First-principles data

formula & symmetry & method & remark & total spin moment [μB per formula unit] \\
\hline
ErAgS$_2$ & I4$_1$md & r²SCAN & other calculations of this phase find no net moment & 2.96 \\
Cu$_2$In$_2$O$_5$ & P2$_1$2$_1$2 & r2SCAN+U & - & 0.00 \\
CaLu$_2$ZrN$_4$ & Cmmm & r²SCAN & - & 0.00 \\
Ra3NpO6 & C2/m & r2SCAN+U & - & 0.00 \\